{"formula": "TiY3O", "sg": "Pm-3m", "case": "constrained to the Y3ZrO lattice", "xc": "GGA-PBEsol", "elastic stiffness c44 [GPa]": 55.00, "largest atomic spin magnetic moment [Bohr magnetons]": 0.667, "Hill-averaged Poisson ratio": 0.255, "polycrystalline longitudinal sound velocity [km/s]": 4.804, "transverse wave speed cT in a polycrystalline solid [km/s]": 2.754, "Debye temperature from elastic constants [K]": 326.8}
{"formula": "OsRb2O4", "sg": "I-42m", "xc": "GGA-PBEsol", "elastic stiffness c44 [GPa]": 2.17, "Hill-averaged Poisson ratio": 0.399, "polycrystalline longitudinal sound velocity [km/s]": 2.233, "transverse wave speed cT in a polycrystalline solid [km/s]": 0.916, "Debye temperature from elastic constants [K]": 106.2}
{"formula": "Fe5Pt3Pd2", "sg": "P4/mmm", "xc": "MACE-MPA-0 (machine-learned potential)", "elastic stiffness c44 [GPa]": 100.4, "Hill-averaged Poisson ratio": 0.311, "polycrystalline longitudinal sound velocity [km/s]": 4.795, "transverse wave speed cT in a polycrystalline solid [km/s]": 2.512, "Debye temperature from elastic constants [K]": 346.5}
{"formula": "Zr6Si2Al", "sg": "P-62m", "xc": "PET-OMAD-S (machine-learned potential)", "elastic stiffness c44 [GPa]": 56.01, "Hill-averaged Poisson ratio": 0.324, "polycrystalline longitudinal sound velocity [km/s]": 5.362, "transverse wave speed cT in a polycrystalline solid [km/s]": 2.735, "Debye temperature from elastic constants [K]": 337.6}
{"formula": "InCu2Au3", "sg": "P-6m2", "xc": "GGA-PBEsol", "elastic stiffness c44 [GPa]": 40.90, "Hill-averaged Poisson ratio": 0.420, "polycrystalline longitudinal sound velocity [km/s]": 3.434, "transverse wave speed cT in a polycrystalline solid [km/s]": 1.274, "Debye temperature from elastic constants [K]": 170.7}
{"formula": "Ca4GeTe5", "sg": "I4/mmm", "xc": "PET-OMAD-S (machine-learned potential)", "elastic stiffness c44 [GPa]": 16.76, "Hill-averaged Poisson ratio": 0.234, "polycrystalline longitudinal sound velocity [km/s]": 3.921, "transverse wave speed cT in a polycrystalline solid [km/s]": 2.311, "Debye temperature from elastic constants [K]": 244.9}
{"formula": "Ni4Ta", "sg": "I4/m", "xc": "EAM (force field)", "elastic stiffness c44 [GPa]": 117.0, "Hill-averaged Poisson ratio": 0.322, "polycrystalline longitudinal sound velocity [km/s]": 5.205, "transverse wave speed cT in a polycrystalline solid [km/s]": 2.667, "Debye temperature from elastic constants [K]": 392.1}
{"formula": "lithium indium disulfide", "sg": "P3m1", "xc": "PET-MAD-S 1.6 (machine-learned potential)", "elastic stiffness c44 [GPa]": 7.24, "Hill-averaged Poisson ratio": 0.358}
{"formula": "CaPdAuZn", "sg": "R3m", "xc": "PET-MAD-S 1.6 (machine-learned potential)", "elastic stiffness c44 [GPa]": 22.08, "Hill-averaged Poisson ratio": 0.301, "polycrystalline longitudinal sound velocity [km/s]": 3.408, "transverse wave speed cT in a polycrystalline solid [km/s]": 1.819, "Debye temperature from elastic constants [K]": 221.3}
{"formula": "LaNiGa5", "sg": "P4/mmm", "xc": "SevenNet-0 (machine-learned potential)", "elastic stiffness c44 [GPa]": 20.88, "Hill-averaged Poisson ratio": 0.348, "polycrystalline longitudinal sound velocity [km/s]": 4.024, "transverse wave speed cT in a polycrystalline solid [km/s]": 1.941, "Debye temperature from elastic constants [K]": 243.4}
{"formula": "Cu2Mg2Sr3As4", "sg": "P-3m1", "xc": "PET-OMat-S+D3(BJ) (machine-learned potential)", "elastic stiffness c44 [GPa]": 42.14, "Hill-averaged Poisson ratio": 0.204}
{"formula": "W3VTa2", "sg": "P4/mmm", "xc": "PET-OMat-S (machine-learned potential)", "elastic stiffness c44 [GPa]": 52.02, "Hill-averaged Poisson ratio": 0.381, "polycrystalline longitudinal sound velocity [km/s]": 4.420, "transverse wave speed cT in a polycrystalline solid [km/s]": 1.935, "Debye temperature from elastic constants [K]": 256.6}
{"formula": "Gd3CoSn", "sg": "Pm-3m", "xc": "r2SCAN meta-GGA", "elastic stiffness c44 [GPa]": 31.44, "largest atomic spin magnetic moment [Bohr magnetons]": 7.101, "Hill-averaged Poisson ratio": 0.278, "polycrystalline longitudinal sound velocity [km/s]": 3.468, "transverse wave speed cT in a polycrystalline solid [km/s]": 1.923, "Debye temperature from elastic constants [K]": 212.6}
{"formula": "Cu5Ni2Co3", "sg": "P3m1", "xc": "PET-OMat-S (machine-learned potential)", "elastic stiffness c44 [GPa]": 51.28, "Hill-averaged Poisson ratio": 0.325}
{"formula": "HfNi2Ge2", "sg": "I4/mmm", "xc": "SevenNet-l3i5 (machine-learned potential)", "elastic stiffness c44 [GPa]": 32.48, "Hill-averaged Poisson ratio": 0.422, "polycrystalline longitudinal sound velocity [km/s]": 4.452, "transverse wave speed cT in a polycrystalline solid [km/s]": 1.633, "Debye temperature from elastic constants [K]": 224.0}
{"formula": "Al2Ga2PSb3", "sg": "R3m", "xc": "PET-MAD-S 1.6 (machine-learned potential)", "elastic stiffness c44 [GPa]": 28.43, "Hill-averaged Poisson ratio": 0.261, "estimated Vickers hardness (empirical correlation) [GPa]": 4.647, "polycrystalline longitudinal sound velocity [km/s]": 4.581, "transverse wave speed cT in a polycrystalline solid [km/s]": 2.607, "Debye temperature from elastic constants [K]": 287.5}